{"compound": "Ti4Cr2Ge3C3", "space_group": "C2/c", "method": "r²SCAN", "EFG Vzz (Cr) [×10²¹ V/m²]": 0.84, "quadrupole asymmetry parameter for chromium": 0.16, "modulus of the chromium nuclear quadrupole coupling e²Qq/h [MHz]": 3.05, "highest Cr NQR frequency [MHz]": 1.53}
{"compound": "ZrNiPt", "space_group": "Cmcm", "method": "r²SCAN", "EFG Vzz (Zr) [×10²¹ V/m²]": -4.36, "quadrupole asymmetry parameter for zirconium": 0.25, "modulus of the zirconium nuclear quadrupole coupling e²Qq/h [MHz]": 18.5, "highest Zr NQR frequency [MHz]": 5.50, "EFG Vzz (Ni) [×10²¹ V/m²]": -3.73, "quadrupole asymmetry parameter for nickel": 0.05}
{"compound": "HfFeSi", "space_group": "P-62m", "method": "r²SCAN", "EFG Vzz (Hf) [×10²¹ V/m²]": -2.53, "quadrupole asymmetry parameter for hafnium": 0.43, "modulus of the hafnium nuclear quadrupole coupling e²Qq/h [MHz]": 206, "highest Hf NQR frequency [MHz]": 43.4, "EFG Vzz (Fe) [×10²¹ V/m²]": -1.89, "quadrupole asymmetry parameter for iron": 0.43}
{"compound": "Pb2PdBr6", "space_group": "P2_1/c", "method": "r2SCAN+rVV10", "EFG Vzz (Pb) [×10²¹ V/m²]": 7.74, "quadrupole asymmetry parameter for lead": 0.79}
{"compound": "Hf6AlN", "space_group": "R-3", "method": "r²SCAN", "EFG Vzz (Hf) [×10²¹ V/m²]": -14.8, "quadrupole asymmetry parameter for hafnium": 0.84, "modulus of the hafnium nuclear quadrupole coupling e²Qq/h [MHz]": 1208, "highest Hf NQR frequency [MHz]": 239, "EFG Vzz (Al) [×10²¹ V/m²]": 0.86, "quadrupole asymmetry parameter for aluminum": 0.00}
{"compound": "RhZnIn2", "space_group": "P6_3/mmc", "method": "r²SCAN", "EFG Vzz (In) [×10²¹ V/m²]": -4.51, "quadrupole asymmetry parameter for indium": 0.00, "modulus of the indium nuclear quadrupole coupling e²Qq/h [MHz]": 84.2, "highest In NQR frequency [MHz]": 14.0}
{"compound": "YMg16Al12", "space_group": "R3m", "method": "r²SCAN", "EFG Vzz (Y) [×10²¹ V/m²]": -0.69, "quadrupole asymmetry parameter for yttrium": 0.00}
{"compound": "Ba6Ru2ON6", "space_group": "R-3", "method": "r²SCAN", "EFG Vzz (N) [×10²¹ V/m²]": 2.36, "quadrupole asymmetry parameter for nitrogen": 0.10, "modulus of the nitrogen nuclear quadrupole coupling e²Qq/h [MHz]": 1.17, "highest N NQR frequency [MHz]": 0.905}